| formula | symmetry | method | result | measured |
|---|---|---|---|---|
| CsTaVS5 | P-1 | r2SCAN+rVV10 shifted to the HSE06 gap | refractive index n for 589 nm light polarised nearly perpendicular to (010) 2.48; RI at 589 nm (20° from the c axis) 2.88; index of refraction at 589 nm along a principal axis tilted 22° from a 3.60 | - |
| allochalcoselite (Cl5Cu6O8PbSe2) | - | r2SCAN+rVV10 shifted to the HSE06 gap | refractive index nb at 589 nm 2.03; index of refraction at 589 nm along a principal axis tilted 45° from a 2.13; RI at 589 nm (16° from the c axis) 2.25 | - |
| monoclinic PbCPH6Cl3 | No. 6 | r2SCAN+rVV10 shifted to the HSE06 gap | index of refraction at 589 nm along a principal axis tilted 40° from a 1.99; refractive index nb at 589 nm 2.04; RI at 589 nm (33° from the c axis) 2.06 | - |
| triclinic BaFSbSe2 | No. 2 | r2SCAN+rVV10 shifted to the HSE06 gap | RI at 589 nm (17° from the c axis) 2.68; refractive index nb at 589 nm 2.95; index of refraction at 589 nm along a principal axis tilted 12° from a 3.30 | - |
| hexagonal lithium iodide | No. 194 | r2SCAN+rVV10 shifted to the HSE06 gap | real part of the refractive index at 589 nm with the electric field perpendicular to c 2.09; c-axis refractive index at 589 nm 2.10 | LiI (Fm-3m): refractive index = 1.96 (298 K, Eu-activated), refractive index = 1.955 (at 589 nm, 298 K) |
| Pb2P2S6 | P21/c | r2SCAN shifted to the HSE06 gap with spin–orbit coupling | refractive index nb at 589 nm 2.98; index of refraction at 589 nm along a principal axis tilted 20° from a 2.99; RI at 589 nm (14° from the c axis) 3.05 | - |
| tetragonal GaK2O4Tl | No. 82 | r2SCAN shifted to the HSE06 gap | real part of the refractive index at 589 nm with the electric field perpendicular to c 1.99; c-axis refractive index at 589 nm 1.94 | - |
| monoclinic CuHfInS3 | No. 11 | r2SCAN shifted to the HSE06 gap | index of refraction at 589 nm along a principal axis tilted 3° from a 3.21; refractive index nb at 589 nm 3.39; n (λ = 589 nm, E nearly ⊥ ab) 3.52 | - |
| monoclinic Ag2F5Rb | No. 15 | r2SCAN shifted to the HSE06 gap | index of refraction at 589 nm along a principal axis tilted 24° from a 1.70; refractive index nb at 589 nm 2.61; RI at 589 nm (60° from the c axis) 2.63 | - |
| monoclinic HfNaO5P | No. 15 | r2SCAN shifted to the HSE06 gap | refractive index n at 589 nm for polarisation normal to (100) 1.68; refractive index nb at 589 nm 1.70; c-axis refractive index at 589 nm 1.81 | - |
| Sn2SiSe4 | P21/m | r2SCAN+rVV10 shifted to the HSE06 gap | refractive index at 589 nm nearly parallel to a* 3.55; RI at 589 nm (4° from the c axis) 3.78; refractive index nb at 589 nm 4.14 | - |
| orthorhombic AgLaS3Sr | No. 62 | r2SCAN+rVV10 shifted to the HSE06 gap | RI at 589 nm (along a) 2.55; refractive index nb at 589 nm 2.59; c-axis refractive index at 589 nm 2.54 | - |
| orthorhombic Cl6NaRb2Ti | No. 71 | r2SCAN+U+rVV10 shifted to the HSE06 gap | RI at 589 nm (along a) 1.75; refractive index nb at 589 nm 1.74; c-axis refractive index at 589 nm 1.73 | - |
| monoclinic scandium vanadate | No. 13 | r2SCAN shifted to the HSE06 gap | refractive index nb at 589 nm 2.42; RI at 589 nm (8° from the c axis) 2.45; refractive index at 589 nm nearly parallel to a* 2.67 | - |
| orthorhombic NiO8Pb2Pu | No. 65 | r2SCAN+U shifted to the HSE06 gap | RI at 589 nm (along a) 2.35; refractive index nb at 589 nm 2.26; c-axis refractive index at 589 nm 2.56 | - |
| SbClF3 | Pm | r2SCAN+rVV10 shifted to the HSE06 gap | index of refraction at 589 nm along a principal axis tilted 19° from a 1.65; refractive index nb at 589 nm 1.66; RI at 589 nm (27° from the c axis) 1.84 | - |